DFT results

- KAgCeBr6 in P-31c: r²SCAN+rVV10 E_form -1.51 eV atom⁻¹
- Rb2HfW3O12 (rubidium hafnium tungsten oxide) in No. 166: r2SCAN meta-GGA E_form -2.60 eV atom⁻¹
- RhRu2Al3 in P4/mmm: PET-OMat-S (machine-learned potential) E_form -0.80 eV atom⁻¹
- InBi in P2/m, P2/m order with 50% unlike pairs: DFT (PBEsol) E_form 0.02 eV atom⁻¹